Computed values

Calculations on hole transport in MgCuP in Pnma with r2SCAN + SOC (remark: The undoped crystal's own electrons and holes change the coefficient by 10 μV/K or more up to 10¹⁸ per cm³ at 300 K, up to 10¹⁹ at 600 K and up to 10²⁰ at 900 K, and the second set's often at heavier doping and lower temperature too. Those values, of which some even have their sign reversed, hang on the gap, and on giving electrons and holes the same relaxation time. r2SCAN usually makes a gap too narrow. HSE06 gives these bands a gap of 0.50 eV) yield a largest ratio of power factor to scattering time at room temperature of 8.5 ×10¹⁰ W/(m K² s), a largest ratio of power factor to scattering time at 600 K of 22 ×10¹⁰ W/(m K² s) and a largest ratio of power factor to scattering time at 900 K of 39 ×10¹⁰ W/(m K² s).

With r2SCAN + SOC, we obtain for conduction electrons in Sr$_{2}$Sc$_{2}$O$_{5}$ in C2/m a largest ratio of power factor to scattering time at room temperature of 8.1 ×10¹⁰ W/(m K² s), a largest ratio of power factor to scattering time at 600 K of 28 ×10¹⁰ W/(m K² s) and a largest ratio of power factor to scattering time at 900 K of 49 ×10¹⁰ W/(m K² s).

Calculations on conduction electrons in aluminum(III) oxide in C2/m with r2SCAN + SOC yield a largest ratio of power factor to scattering time at room temperature of 2.6 ×10¹⁰ W/(m K² s), a largest ratio of power factor to scattering time at 600 K of 7.2 ×10¹⁰ W/(m K² s) and a largest ratio of power factor to scattering time at 900 K of 12 ×10¹⁰ W/(m K² s).

With HSE06 + SOC, we obtain for conduction electrons in IrSbTe in P2$_{1}$3 a largest ratio of power factor to scattering time at room temperature of 4.9 ×10¹⁰ W/(m K² s), a largest ratio of power factor to scattering time at 600 K of 22 ×10¹⁰ W/(m K² s) and a largest ratio of power factor to scattering time at 900 K of 48 ×10¹⁰ W/(m K² s).

With HSE06 + SOC, we obtain for hole transport in CuBS$_{2}$ in P2$_{1}$ a largest ratio of power factor to scattering time at room temperature of 23 ×10¹⁰ W/(m K² s), a largest ratio of power factor to scattering time at 600 K of 46 ×10¹⁰ W/(m K² s) and a largest ratio of power factor to scattering time at 900 K of 62 ×10¹⁰ W/(m K² s).

With r2SCAN + SOC, we obtain for hole transport in AgBi$_{2}$RhO$_{6}$ in R3 (remark: The undoped crystal's own electrons and holes change the coefficient by 10 μV/K or more up to 10¹⁹ per cm³ at 300 K, up to 10²⁰ at 600 K and up to 10²¹ at 900 K, and the second set's often at heavier doping and lower temperature too. Those values, of which some even have their sign reversed, hang on the gap, and on giving electrons and holes the same relaxation time. r2SCAN usually makes a gap too narrow. HSE06 gives these bands a gap of 0.86 eV) a largest ratio of power factor to scattering time at room temperature of 19 ×10¹⁰ W/(m K² s), a largest ratio of power factor to scattering time at 600 K of 31 ×10¹⁰ W/(m K² s) and a largest ratio of power factor to scattering time at 900 K of 24 ×10¹⁰ W/(m K² s).

With HSE06 + SOC, we obtain for hole transport in tin triphosphide in R$\bar{3}$m a largest ratio of power factor to scattering time at room temperature of 0.18 ×10¹⁰ W/(m K² s), a largest ratio of power factor to scattering time at 600 K of 0.76 ×10¹⁰ W/(m K² s) and a largest ratio of power factor to scattering time at 900 K of 1.6 ×10¹⁰ W/(m K² s).

With r2SCAN + SOC, we obtain for hole transport in BaAs$_{2}$P in C2/m (remark: The undoped crystal's own electrons and holes change the coefficient by 10 μV/K or more up to 10¹⁸ per cm³ at 600 K and up to 10¹⁹ at 900 K, and the second set's often at heavier doping and lower temperature too. Those values, of which some even have their sign reversed, hang on the gap, and on giving electrons and holes the same relaxation time. r2SCAN usually makes a gap too narrow. HSE06 gives these bands a gap of 0.91 eV) a largest ratio of power factor to scattering time at room temperature of 6.3 ×10¹⁰ W/(m K² s), a largest ratio of power factor to scattering time at 600 K of 16 ×10¹⁰ W/(m K² s) and a largest ratio of power factor to scattering time at 900 K of 25 ×10¹⁰ W/(m K² s).

With HSE06 + SOC, we obtain for conduction electrons in Ag$_{2}$ZnSnTe$_{3}$S in Cm a maximum S²σ/τ at room temperature for abs(S) ≥ 100 μV/K of 1.6 ×10¹⁰ W/(m K² s) and a maximum S²σ/τ at 600 K for abs(S) ≥ 100 μV/K of 11 ×10¹⁰ W/(m K² s).

With HSE06 + SOC, we obtain for hole transport in CaScO(BO$_{3}$) in Pnma a largest ratio of power factor to scattering time at room temperature of 6.7 ×10¹⁰ W/(m K² s), a largest ratio of power factor to scattering time at 600 K of 11 ×10¹⁰ W/(m K² s) and a largest ratio of power factor to scattering time at 900 K of 14 ×10¹⁰ W/(m K² s).

Calculations on hole transport in Cu$_{4}$SnP$_{10}$ in R3m with HSE06 + SOC yield a largest ratio of power factor to scattering time at room temperature of 28 ×10¹⁰ W/(m K² s), a largest ratio of power factor to scattering time at 600 K of 68 ×10¹⁰ W/(m K² s) and a largest ratio of power factor to scattering time at 900 K of 99 ×10¹⁰ W/(m K² s).

Calculations on hole transport in HgCd$_{2}$O$_{3}$ in R$\bar{3}$m with r2SCAN + SOC (remark: The undoped crystal's own electrons and holes change the coefficient by 10 μV/K or more up to 10¹⁹ per cm³ at 600 K and up to 10²⁰ at 900 K, and the second set's often at heavier doping and lower temperature too. Those values, of which some even have their sign reversed, hang on the gap, and on giving electrons and holes the same relaxation time. r2SCAN usually makes a gap too narrow. HSE06 gives these bands a gap of 1.35 eV) yield a largest ratio of power factor to scattering time at room temperature of 53 ×10¹⁰ W/(m K² s), a largest ratio of power factor to scattering time at 600 K of 93 ×10¹⁰ W/(m K² s) and a largest ratio of power factor to scattering time at 900 K of 110 ×10¹⁰ W/(m K² s).

Calculations on hole transport in black elemental phosphorus with r2SCAN + SOC (remark: The undoped crystal's own electrons and holes change the coefficient by 10 μV/K or more up to 10¹⁹ per cm³ at 300 K, up to 10¹⁹ at 600 K and up to 10²⁰ at 900 K, and the second set's often at heavier doping and lower temperature too. Those values, of which some even have their sign reversed, hang on the gap, and on giving electrons and holes the same relaxation time. r2SCAN can close a real gap. HSE06 gives these bands a gap of 0.41 eV) yield a maximum S²σ/τ at room temperature for abs(S) ≥ 100 μV/K of 2.0 ×10¹⁰ W/(m K² s), a maximum S²σ/τ at 600 K for abs(S) ≥ 100 μV/K of 5.5 ×10¹⁰ W/(m K² s) and a maximum S²σ/τ at 900 K for abs(S) ≥ 100 μV/K of 10 ×10¹⁰ W/(m K² s).

Calculations on electrons in 2H-SiC in P63mc with HSE06 + SOC yield a largest ratio of power factor to scattering time at room temperature of 5.1 ×10¹⁰ W/(m K² s), a largest ratio of power factor to scattering time at 600 K of 14 ×10¹⁰ W/(m K² s) and a largest ratio of power factor to scattering time at 900 K of 40 ×10¹⁰ W/(m K² s).

With HSE06 + SOC, we obtain for conduction electrons in AgAlGe$_{2}$O$_{6}$ in C2/c a largest ratio of power factor to scattering time at room temperature of 2.7 ×10¹⁰ W/(m K² s), a largest ratio of power factor to scattering time at 600 K of 7.4 ×10¹⁰ W/(m K² s) and a largest ratio of power factor to scattering time at 900 K of 13 ×10¹⁰ W/(m K² s).

Calculations on hole transport in half-Heusler HfIrBi with r2SCAN + SOC (remark: The undoped crystal's own electrons and holes change the coefficient by 10 μV/K or more up to 10¹⁹ per cm³ at 300 K, up to 10²⁰ at 600 K and up to 10²⁰ at 900 K, and the second set's often at heavier doping and lower temperature too. Those values, of which some even have their sign reversed, hang on the gap, and on giving electrons and holes the same relaxation time. HSE06 gives these bands no gap) yield a maximum S²σ/τ at room temperature for abs(S) ≥ 100 μV/K of 5.2 ×10¹⁰ W/(m K² s) and a maximum S²σ/τ at 600 K for abs(S) ≥ 100 μV/K of 21 ×10¹⁰ W/(m K² s).

Calculations on hole transport in Ni3Ti-type HfPd$_{3}$ with r2SCAN + SOC (remark: The undoped crystal's own electrons and holes change the coefficient by 10 μV/K or more up to 10²¹ per cm³ at 300 K, up to 10²¹ at 600 K and up to 10²¹ at 900 K, and the second set's often at heavier doping and lower temperature too. Those values hang on the overlap, and on giving electrons and holes the same relaxation time. HSE06 gives these bands no gap) yield a largest ratio of power factor to scattering time at room temperature of 0.065 ×10¹⁰ W/(m K² s), a largest ratio of power factor to scattering time at 600 K of 0.36 ×10¹⁰ W/(m K² s) and a largest ratio of power factor to scattering time at 900 K of 1.3 ×10¹⁰ W/(m K² s).

Calculations on hole transport in terbium triformate in R3m with HSE06 yield a largest ratio of power factor to scattering time at room temperature of 51 ×10¹⁰ W/(m K² s), a largest ratio of power factor to scattering time at 600 K of 77 ×10¹⁰ W/(m K² s) and a largest ratio of power factor to scattering time at 900 K of 91 ×10¹⁰ W/(m K² s).

Calculations on conduction electrons in Sr(OH)Cl·4H$_{2}$O in P$\bar{1}$ with r2SCAN + SOC yield a largest ratio of power factor to scattering time at room temperature of 3.0 ×10¹⁰ W/(m K² s), a largest ratio of power factor to scattering time at 600 K of 8.2 ×10¹⁰ W/(m K² s) and a largest ratio of power factor to scattering time at 900 K of 15 ×10¹⁰ W/(m K² s).

Calculations on hole transport in potassium fluoroboratoberyllate in R$\bar{3}$c with HSE06 + SOC yield a largest ratio of power factor to scattering time at room temperature of 16 ×10¹⁰ W/(m K² s), a largest ratio of power factor to scattering time at 600 K of 24 ×10¹⁰ W/(m K² s) and a largest ratio of power factor to scattering time at 900 K of 28 ×10¹⁰ W/(m K² s).

Calculations on hole transport in double perovskite Sr$_{2}$NdTaO$_{6}$ with r2SCAN + SOC (remark: The holes are so heavy that they may hop rather than move in bands, which the calculation assumes) yield a largest ratio of power factor to scattering time at room temperature of 15 ×10¹⁰ W/(m K² s), a largest ratio of power factor to scattering time at 600 K of 18 ×10¹⁰ W/(m K² s) and a largest ratio of power factor to scattering time at 900 K of 19 ×10¹⁰ W/(m K² s).

With HSE06 + SOC, we obtain for electrons in Zr3Sn2S8 in C2/m a largest ratio of power factor to scattering time at room temperature of 6.6 ×10¹⁰ W/(m K² s), a largest ratio of power factor to scattering time at 600 K of 19 ×10¹⁰ W/(m K² s) and a largest ratio of power factor to scattering time at 900 K of 31 ×10¹⁰ W/(m K² s).

Calculations on hole transport in thallium vanadium sulfide in I$\bar{4}$3m with r2SCAN + SOC yield a largest ratio of power factor to scattering time at room temperature of 30 ×10¹⁰ W/(m K² s), a largest ratio of power factor to scattering time at 600 K of 50 ×10¹⁰ W/(m K² s) and a largest ratio of power factor to scattering time at 900 K of 58 ×10¹⁰ W/(m K² s).

Calculations on conduction electrons in Ba$_{5}$Bi$_{2}$O$_{2}$ in P4/mmm with r2SCAN + SOC (remark: The undoped crystal's own electrons and holes change the coefficient by 10 μV/K or more up to 10¹⁸ per cm³ at 300 K, up to 10¹⁹ at 600 K and up to 10²⁰ at 900 K, and the second set's often at heavier doping and lower temperature too. Those values, of which some even have their sign reversed, hang on the gap, and on giving electrons and holes the same relaxation time. r2SCAN usually makes a gap too narrow. HSE06 gives these bands a gap of 0.16 eV) yield a largest ratio of power factor to scattering time at room temperature of 2.4 ×10¹⁰ W/(m K² s), a largest ratio of power factor to scattering time at 600 K of 6.2 ×10¹⁰ W/(m K² s) and a largest ratio of power factor to scattering time at 900 K of 11 ×10¹⁰ W/(m K² s).